r2SCAN gives Ti5Nb2Mo4 [P-1] an E_above_hull of 78 meV atom⁻¹, a cohesive energy (E_coh) of 5.37 eV atom⁻¹, a N(EF) of 1.20 per eV per atom, a Sommerfeld parameter γ from the bare DOS at EF of 31.2 mJ/(mol K²) and a mass per unit volume of 7.38 g cm⁻³. r2SCAN gives cubic Ir₂NiGa [Fm3̄m, cubic] an E_above_hull of 31 meV atom⁻¹, a cohesive energy (E_coh) of 5.65 eV atom⁻¹, a N(EF) of 0.74 per eV per atom, a Sommerfeld parameter γ from the bare DOS at EF of 6.96 mJ/(mol K²), a mass per unit volume of 16.11 g cm⁻³ and a spin-orbit-corrected formation energy per atom of -0.195 eV atom⁻¹. a learned potential, harmonic, on a structure that the potential relaxed and DFT didn't predicts that monoclinic Zn₂As₂O₇ [C2/c, monoclinic] has an ω_upper/ω_lower of the lowest phonon gap (MLIP, 1 if none) of 1.47, an EZP (ML potential) of 75.0 meV atom⁻¹ and a vibrational contribution to the entropy at T = 298 K (ML potential) of 220 J/(mol K). r2SCAN gives hexagonal Mg₂CuAl [P6₃/mmc, hexagonal] an E_above_hull of 77 meV atom⁻¹, a cohesive energy (E_coh) of 2.81 eV atom⁻¹, a N(EF) of 0.27 per eV per atom, a Sommerfeld parameter γ from the bare DOS at EF of 2.52 mJ/(mol K²) and a mass per unit volume of 3.33 g cm⁻³.